First-principles data

| Formula | Space group | Method | Cell volume V (5 atoms) [Å³] | Volume per atom [Å³] |
|---|---|---|---|---|
| MgBe₂P₂ | P-3m1 | r²SCAN+rVV10 | 71.00 | 14.20 |